First-principles data

Q: What does r2SCAN give for Ba3 In3 Zn2 [Cmcm]?
A: The unscreened intraband plasma energy is 2.32 eV, the lowest of the three principal unscreened plasma energies is 1.95 eV, the lowest plasmon energy is 10.00 eV, the absorptance averaged over the solar spectrum in the opaque limit is 46 %, the VLT (10 nm film) is 26 % and the energy width ΔE of the hyperbolic window is 0.00 eV.

Q: What does r2SCAN give for Fe3 Pt2 [P4/mmm] (remark: has imaginary modes; without LO-TO splitting)?
A: The ω_max(Γ) is 310 1/cm.

Task: estimate the r2SCAN result for Sn1 V1 Zr1 [I4/mmm].
Answer: unscreened intraband plasma energy 3.04 eV, lowest of the three principal unscreened plasma energies 1.50 eV, lowest plasmon energy 16.09 eV, absorptance averaged over the solar spectrum in the opaque limit 48 %, VLT (10 nm film) 23 % and energy width ΔE of the hyperbolic window 0.00 eV

Q: What does r2SCAN give for Al1 Ba1 La1 O4 [P212121]?
A: The single-crystal elastic constant C11 is 202 GPa, the single-crystal elastic constant C12 is 60.4 GPa, the single-crystal elastic constant C13 is 71.5 GPa, the single-crystal elastic constant C22 is 192 GPa, the single-crystal elastic constant C23 is 80.2 GPa and the single-crystal elastic constant C33 is 198 GPa.

Task: estimate the r2SCAN result for C1 In1 Mo1 Sc2 [P4/mmm].
Answer: V_zz(Sc) -7.70 ×10²¹ V/m², EFG asymmetry parameter η at the Sc site 0.51, size of the Sc NMR quadrupolar coupling C_Q 40.9 MHz, highest Sc NQR frequency 8.53 MHz, V_zz(Mo) -32.1 ×10²¹ V/m² and EFG asymmetry parameter η at the Mo site 0.00

Q: What does HSE06 give for MgPdO3 [R-3]?
A: The calculated minimum direct band gap is 3.48 eV.

Q: What does HSE06 give for B4 P3 Sb1 [Amm2] (+1.5% uniaxial deformation along [001])?
A: The calculated bandgap energy is 0.9 eV.

Q: What does r2SCAN give for the (0001) surface of O10 Th2 U1 Y2 [R-3m]?
A: The surface ionization potential is 6.4 eV.

Q: What does r2SCAN give for C1 La6 Rh2 [P21/c]?
A: The 5d-projected local density of states at the Fermi level per eV per lanthanum atom is 1.06, the 4f-projected local density of states at the Fermi level per eV per lanthanum atom is 0.091, the 4d-projected local density of states at the Fermi level per eV per rhodium atom is 0.34 and the 2p-projected local density of states at the Fermi level per eV per carbon atom is 0.27.

Q: What does r2SCAN+rVV10 give for BaLaAgTe2Se [Cmcm]?
A: The V_zz(La) is -2.59 ×10²¹ V/m², the EFG asymmetry parameter η at the La site is 0.61, the size of the La NMR quadrupolar coupling C_Q is 12.9 MHz, the highest La NQR frequency is 2.66 MHz, the V_zz(Te) is 15.8 ×10²¹ V/m² and the EFG asymmetry parameter η at the Te site is 0.11.

Task: estimate the r2SCAN result for S5 Sn1 Th2 [Pnma].
Answer: magnetization M 0.0 Bohr magnetons per atom

Q: What does HSE06 give for Al3 Co1 Ni1 Ru1 [P4mm] (ε_biax = +2% in the (110) plane) (remark: without LO-TO splitting)?
A: The ω_max(Γ) is 391 1/cm.

Q: What does r2SCAN give for Pd5 Sn2 [Ibam]?
A: The optical dielectric constant (real part, 633 nm) is -5.3 and the optical dielectric constant (imaginary part, 633 nm) is 17.

Q: What does PET-OMAD-S (machine-learned potential) give for corundum-type Ga2O3?
A: The c44 is 78.06 GPa, the Poisson's ratio (Hill) is 0.309, the isotropic aggregate V_P is 7.231 km/s, the transverse elastic wave velocity in the polycrystal is 3.802 km/s and the elastic-constant Debye temperature T_D is 593.0 K.
Experimentally, Ga2O3 (C2/m) has a Debye temperature of 738 K. Experimentally, Ga2O3 (β, C2/m) has a Poisson's ratio of 0.295 (single crystal).

Q: What does r2SCAN give for La2Ag4Zn3In [P-4m2]?
A: The 5d-projected local density of states at the Fermi level per eV per lanthanum atom is 1.43, the 4f-projected local density of states at the Fermi level per eV per lanthanum atom is 0.14, the 4d-projected local density of states at the Fermi level per eV per silver atom is 0.056, the 3d-projected local density of states at the Fermi level per eV per zinc atom is 0.010, the 5s-projected local density of states at the Fermi level per eV per indium atom is 0.045 and the 5p-projected local density of states at the Fermi level per eV per indium atom is 0.94.

Q: What does r2SCAN+U give for Ba1 F9 Ni2 Rb3 [P-3m1]?
A: The V_zz(Ba) is -20.0 ×10²¹ V/m², the EFG asymmetry parameter η at the Ba site is 0.00, the size of the Ba NMR quadrupolar coupling C_Q is 114 MHz, the highest Ba NQR frequency is 57.0 MHz, the V_zz(Ni) is 0.133 ×10²¹ V/m² and the EFG asymmetry parameter η at the Ni site is 0.00.

Task: estimate the r2SCAN+U result for Mo1 Na1 O6 Si2 [C2/c].
Answer: mean Bader effective charge Q_B of Na 0.88 e, mean Bader effective charge Q_B of Mo 2.05 e, mean Bader effective charge Q_B of Si 3.31 e and mean Bader effective charge Q_B of O -1.59 e

Q: What does r2SCAN with HSE06 band edges give for a F monovacancy (v_F) in F2 Na1 O2 V1 [P21] (2a site at x = 0.36, y = 0.5, z = 0.24, growth conditions giving the lowest defect formation energy) (remark: further charges may be stable)?
A: The E_form (E_F at midgap) is -0.10 eV.

Q: What does r2SCAN+rVV10 give for Fr2NaCmI6 [Fm-3m]?
A: The Bader volume averaged over Fr sites is 49.1 Å^3, the Bader volume averaged over Na sites is 9.4 Å^3, the average Bader volume of Cm is 20.9 Å^3 and the Bader volume averaged over I sites is 54.3 Å^3.

Q: What does r2SCAN give for K2Na2HfTe4 [C222]?
A: The formation enthalpy is -1.1 eV per atom.

Q: What does r2SCAN give for C1 N2 V6 [P42/mnm]?
A: The magnetization M is 0.1 Bohr magnetons per atom.

Q: What does r2SCAN+rVV10 give for LiNpSn2Br8 [P2/m]?
A: The formation enthalpy is -1.3 eV per atom.

Q: What does r2SCAN give for La4Al6O15 [C2/c]?
A: The electron Fröhlich coupling constant is 3.05, the E_b (electron polaron) is 164 meV, the polaronic electron mass is 1.1 mₑ and the mean longitudinal optical phonon energy is 52 meV.

Q: What does PBEsol give for Al1 Ba4 Ga1 Ir2 [Pm]?
A: The calculated bandgap energy is 0.0 eV.